First-principles data

At the DFT-r2SCAN level, m-LaNbO4 shows an E_form of -3.42 eV/atom.
At the DFT-HSE06 level, a substitutional aluminum impurity at the tin site neighboring a substitutional gallium impurity at the tin site (Al_Sn–Ga_Sn) in rutile SnO2 (remark: the host may rearrange around Al_Sn–Ga_Sn(+1); a lower state of Al_Sn–Ga_Sn(+1) may be missing) shows an association energy (positive if bound) for (Al_Sn-Ga_Sn)^+ from Al_Sn^0 + Ga_Sn^+ of 1.18 eV.
According to DFT-HSE06, Sc2Ag3 in I4/mmm has a mean density of states in a window of roughly ±0.2 eV centred on E_F of 0.446 states/eV per atom, an isotropic shear modulus μ (Hill approximation) of 38.87 GPa, an isotropic Young's modulus in the Voigt–Reuss–Hill (VRH) scheme of 101.7 GPa, an elastic stiffness c11 of 115.3 GPa, an elastic stiffness c12 of 81.08 GPa and an elastic stiffness c13 of 69.17 GPa.
At the r²SCAN+U+rVV10 level, NH4VO(PO4)·H2O in P2_1 shows a phonon cutoff frequency of 3570 1/cm, a highest LO phonon frequency at Γ of 3570 1/cm, an average phonon frequency of 985 1/cm, a Debye temperature Θ_D based on the mean phonon frequency ⟨ω⟩ of 1889 K, a maximum phonon gap width Δω_max of 1257 1/cm and a zero-point vibrational energy (ZPVE) of 183.1 meV per atom.
At the r²SCAN+rVV10 level, Fm-3m Al(110) on Immm Ti3B4(001) shows a separation work of 2.94 J/m², a minimum interfacial distance of 2.30 Å and a work function difference (Al minus Ti3B4) of 0.313 eV.
According to r²SCAN+rVV10, SnBr4·5H2O in C2/c has an elastic constant C11 of 28.8 GPa, an elastic constant C12 of 10.2 GPa, an elastic constant C13 of 12.2 GPa, an elastic constant C22 of 31.8 GPa, an elastic constant C23 of 9.6 GPa and an elastic constant C33 of 39.5 GPa.
According to DFT-r2SCAN, Er4Co2NiSi3I in P-6m2 (remark: 4f moments left out; the magnetic order is undecided) has a net magnetic moment μ of 0.00 μB/atom.
At the r²SCAN+rVV10 level, amorphous As29Ge10In9Se52 (remark: a learned potential made the glass) shows a mass density (ρ) of 4.682 g/cc, an elastic modulus of 21.752 GPa, a ⟨CN⟩ of 2.833, an average nearest-neighbor bond length of 2.499 Å and a formation energy of -0.169 eV/atom.